First-principles data

- diamond cubic Si in Fd-3m, Sn on Si's site next to interstitial Ni: hybrid DFT (HSE06) (remark: shallow levels aren't counted) highest stable charge 1 e
- monoclinic CuInMo2O8 in C2/c, No. 15: r2SCAN + SOC (remark: The undoped crystal's own electrons and holes change the coefficient by 10 μV/K or more up to 10¹⁹ per cm³ at 600 K and up to 10²⁰ at 900 K, and the second set's often at heavier doping and lower temperature too. Those values, of which some even have their sign reversed, hang on the gap, and on giving electrons and holes the same relaxation time. r2SCAN usually makes a gap too narrow. HSE06 gives these bands a gap of 1.18 eV) undoped conductivity over relaxation time (third, 300 K) 0.00012 ×10¹⁸ per Ω m s, undoped conductivity over relaxation time (third, 600 K) 0.052 ×10¹⁸ per Ω m s, undoped conductivity over relaxation time (third, 900 K) 0.46 ×10¹⁸ per Ω m s